Computed values

LuHI2 [P63/mmc], +1.6% uniaxial strain along [11-20] by HSE06+D3 (remark: doubtful: the cell may not be fully relaxed) -> σ (uniaxial, tension positive) 1.118 GPa